With r2SCAN+rVV10 with HSE06 band edges, we obtain for Ge vacancy in cubic CsGeBr3 (Pm-3m) (remark: By its imaginary polar vibration the perfect crystal would distort at 0 K, and these numbers are for the undistorted form; Its formation energy is below zero at every Fermi level, so either the crystal takes up this defect in bulk, or a competing phase that would limit it isn't listed) a transition level above valence band (0/-1) of 0.00 eV, a transition level below conduction band (0/-1) of 0.87 eV, a transition level above valence band (-1/-2) of 0.00 eV and a transition level below conduction band (-1/-2) of 0.87 eV. Calculations on valence-band holes in ordered Ga₀.₅Al₀.₅N (Pmc2₁, orthorhombic) with PBEsol on HSE06 bands+SOC yield a drift mobility at 300 K (a) of 41 cm²/(V s), a drift mobility at 300 K (b) of 27 cm²/(V s) and a drift mobility at 300 K (c) of 51 cm²/(V s). With HSE, we obtain for Ag3OsCl8 (C222) a calculated least direct gap of 0.34 eV. With r²SCAN, we obtain for CsBe₂ScAl₆V₂O₁₈ (R3̄m, rhombohedral) an elongation of the equilibrium shape of 1, a flatness of the equilibrium shape of 5.22, a share of the equilibrium shape on its main form of face of 73 %, a mean surface energy of the equilibrium shape of 0.46 J/m² and a formation energy of a 5 nm particle of -3.007 eV per atom. Calculations on the magnesium zinc sulfide MgZn₂S₃ (Imm2, orthorhombic) with r²SCAN yield a bulk modulus of 71 GPa. With r²SCAN, we obtain for LaScPd5Si2 (P4/mmm) a unscreened plasma energy of free electrons of 3.18 eV, a lowest plasmon of 12.82 eV, a plasmonic quality −ε1/ε2 at 633 nm of 0.07, a sunlight absorbed by an opaque piece of 42 %, a daylight through a 10 nm film of 22 % and a width of hyperbolic range of 0.00 eV. With r²SCAN, we obtain for the Hf-Ni-Ir compound HfNi₂Ir (P4/mmm, tetragonal) a volume of 14 Å³/atom. With r2SCAN+U, we obtain for Cs₂CeGe₂O₆ (R3̄m, rhombohedral) a field gradient Vzz (Ge) of -1.86 ×10²¹ V/m², a field gradient's asymmetry (Ge) of 0.00, a quadrupole coupling size (Ge) of 8.79 MHz, a highest NQR line (Ge) of 1.47 MHz, a field gradient Vzz (O) of 8.48 ×10²¹ V/m² and a field gradient's asymmetry (O) of 0.14.